Calculated properties

Se2Br (C2/m) | r²SCAN+D3(BJ) | unit cell volume: 335.0 Å³ | number of atoms in the cell: 12
ordered Zn0.25Hg0.75S (P-43m, No. 215) | Stillinger-Weber (force field) | volume of the unit cell: 190.1 Å³ | number of atoms in the cell: 8
LiSrRhF6 (P312, No. 149) | r²SCAN-L | unit-cell volume: 124.4 Å³ | number of atoms in the cell: 9
ZrSi (F-43m, No. 216) | PET-OMAD-S (machine-learned potential) | unit-cell volume: 215.7 Å³ | number of formula units Z: 4 | volume per atom: 26.96 Å³
AgPS2 (R-3, No. 148) | DFT-PBEsol | volume of the conventional unit cell (hexagonal axes, 72 atoms): 1431 Å³
Ba2PtAu (Amm2, No. 38) | PET-OMat-S (machine-learned potential) | conventional cell volume (Z = 2): 260.7 Å³
TiWCo4 (F-43m, No. 216) | MACE-MPA-0 (machine-learned potential) | unit-cell volume (24 atoms): 293.2 Å³
CsLiS2 (P3m1, No. 156) | SevenNet-0+D3(BJ) (machine-learned potential) | unit-cell volume: 466.9 Å³ | number of formula units Z: 4
Zr3Sb (I-4, No. 82) | BEEF-vdW | cell volume: 744.5 Å³ | number of formula units Z: 8
SrC2 (P42/mnm) | DFT (LDA) | cell volume V: 116.2 Å³ | number of atoms in the cell: 6 | volume per atom: 19.37 Å³
Pb2Mg6Se4Te3S (Fmm2) | DFT-PBEsol | cell volume V (64 atoms): 1978 Å³
HfCu3S4 (P-43m, No. 215) | DFT-r2SCAN | unit cell volume (Z = 1): 169.5 Å³ | volume per atom: 21.18 Å³
Sc3CoIn3Ge2 (P-62m, No. 189) | SevenNet-0 (machine-learned potential) | cell volume V (Z = 1): 177.4 Å³
MnCoSn (P6_3/mmc, No. 194) | PET-OMat-S (machine-learned potential) | unit cell volume (6 atoms): 89.08 Å³ | volume per atom: 14.85 Å³
TaFe4Zn (F-43m, No. 216) | DFT-HSE06 (remark: doubtful) | unit cell volume (24 atoms): 334.8 Å³
ScAgS2 (P3m1) | DFT-r2SCAN | unit cell volume: 83.59 Å³ | number of formula units Z: 1